The 237Np Mössbauer parameters of NpTl2I2Cl4 in I4/mmm, #139 was studied in r2SCAN meta-GGA, where its isomer shift against NpAl2 (Np) equals -4 mm/s.
Within r²SCAN+rVV10, the 237Np Mössbauer parameters of Np3NaCs3S8 in R-3m, #166 is found to have an isomer shift against NpAl2 (Np) of -3 mm/s.
Within r²SCAN+rVV10, the 237Np Mössbauer parameters of Np2HgCl6 in C2/m, #12 is found to have an isomer shift against NpAl2 (Np) of 29 mm/s.
Within r²SCAN+rVV10, the 237Np Mössbauer parameters of NpAgRbTe3 in Cmcm, #63 is found to have an isomer shift against NpAl2 (Np) of 8 mm/s.
Within r2SCAN meta-GGA, the 237Np Mössbauer parameters of NpPbF6 in Fm-3m, #225 is found to have an isomer shift against NpAl2 (Np) of -5 mm/s and a quadrupole coupling (Np) of 0.00 mm/s.
The 237Np Mössbauer parameters of V2NpLi3S6 in C2/m, #12 was studied in r2SCAN meta-GGA, where its isomer shift against NpAl2 (Np) equals -3 mm/s.
Within r²SCAN+rVV10, the 237Np Mössbauer parameters of NpRb2Cs3S6 in C2/m, #12 is found to have an isomer shift against NpAl2 (Np) of -48 mm/s.